DFT results

Task: estimate the DFT-r2SCAN result for SrBeGeO4 (space group Cc, no. 9).
Answer: magnetic moment 0.00 μB per formula unit

Q: What does DFT-r2SCAN give for Al3BC3 (space group Imm2, no. 44)?
A: The magnetic moment per formula unit is 0.00 μB.

Q: What does r2SCAN+rVV10 give for KAu2As (space group I-42d, no. 122)?
A: The total magnetization is 0.00 μB per formula unit.

Q: What does DFT-r2SCAN give for AgGaSiO5 (space group Pnnm, no. 58)?
A: The total spin moment is 0.00 μB per formula unit.

Q: What does PBEsol+SOC give for MgTi4Ag2Zn (space group R-3m, no. 166) (remark: another spin order may be lower)?
A: The total magnetization is 2.09 μB per formula unit.

Q: What does r2SCAN+rVV10 give for Ca6InO8 (space group Fm-3m, no. 225) (remark: the magnetic order is undecided)?
A: The magnetic moment is 1.00 μB/formula unit.

Q: What does r2SCAN+U+rVV10 give for Mg2VBr6 (space group P-31m)?
A: The magnetic moment is 0.00 μB per formula unit.

Task: estimate the HSE06+D3 result for (SF3)(BF4) (space group Cmc21).
Answer: magnetic moment 0.00 μB/formula unit

Task: estimate the r2SCAN+rVV10 result for Rb2Au3Bi (space group R3m, no. 160).
Answer: net moment per formula unit 0.00 μB

Q: What does WC give for MnFePdNi9 (space group Amm2) (remark: another spin order may be lower)?
A: The magnetic moment is 11.76 μB per formula unit.

Task: estimate the DFT-r2SCAN result for TlRuO4 (space group P-1).
Answer: net magnetic moment 0.00 μB per formula unit

Task: estimate the r2SCAN+D4 result for RhMoTe4 (space group C2/m, no. 12).
Answer: magnetic moment 0.00 μB per formula unit

Task: estimate the r2SCANh result for Ag8GaAs7Se16 (space group P-1, no. 2).
Answer: total magnetization 0.00 μB per formula unit

Task: estimate the DFT-r2SCAN result for Zr3Ta2N6 (space group R-3m).
Answer: total magnetic moment 0.00 μB per formula unit

Task: estimate the DFT-r2SCAN result for Eu6RuO12 (space group R-3, no. 148).
Answer: total spin moment 38.0 μB per formula unit

Q: What does r2SCANh give for Mg24InAl15N32 (space group P1)?
A: The magnetic moment is 0.00 μB per formula unit.

Task: estimate the revPBE+D3 result for perovskite MgNi3C.
Answer: magnetic moment 0.00 μB per formula unit

Q: What does DFT-r2SCAN give for Mn2HfSe4 (space group P4122, no. 91)?
A: The total magnetic moment per formula unit is 0.00 μ_B.

Q: What does DFT-r2SCAN give for MnN (space group F-43m, no. 216)?
A: The total magnetic moment per formula unit is 0.00 μ_B.

Task: estimate the DFT-r2SCAN result for Li2HgGeO4 (space group I-42m).
Answer: magnetic moment 0.00 μB/formula unit

Task: estimate the r2SCAN+U result for CoVO(PO4) (space group C2/c, no. 15).
Answer: magnetic moment 5.00 μB/formula unit

Task: estimate the DFT-r2SCAN result for WRe (space group P21/m, no. 11).
Answer: magnetic moment per formula unit 0.00 μB

Q: What does r2SCAN+rVV10 give for Cs4PdPb4Te (space group C2/m, no. 12)?
A: The total spin moment is 0.00 μB/formula unit.

Task: estimate the optB88-vdW+SOC result for Mg2Mn2SeTe3 (space group P-4m2, no. 115) (remark: not the ground state).
Answer: magnetic moment 10.00 μB/formula unit

Task: estimate the r2SCAN+U+rVV10 result for FeRhO2(SO4) (space group P21/c, no. 14).
Answer: magnetic moment per formula unit 0.00 μB

Task: estimate the DFT-r2SCAN result for Sc2Ni3Ge5 (space group Cmc21, no. 36).
Answer: magnetic moment 0.00 μB/formula unit

Task: estimate the HSE12s result for MnFe3Ni2 (space group P4mm, no. 99) (remark: another spin order may be lower).
Answer: magnetic moment 15.79 μB/formula unit

Q: What does DFT-r2SCAN give for FeB-type MnB?
A: The magnetic moment per formula unit is 2.1 μB.

Task: estimate the DFT-HSE06 result for trilayer nickelate La4Ni3O8 (remark: other calculations of this phase find no net moment).
Answer: total magnetic moment per formula unit 2.00 μB

Q: What does DFT-r2SCAN give for CrCoPt6 (space group P4/mmm, no. 123)?
A: The magnetic moment per formula unit is 0.00 μB.

Q: What does DFT-PBE give for Mo4AlSe8 (space group F-43m)?
A: The total magnetic moment per formula unit is 0.94 μ_B.

Task: estimate the SCAN result for SrEuTi2O6 (space group Fm-3m, no. 225) (remark: another spin order may be lower).
Answer: net magnetic moment 6.96 μB/formula unit